Calculated properties

SnPdRh₂ [Fm3̄m] by PBEsol → volume 15.2 Å³ per atom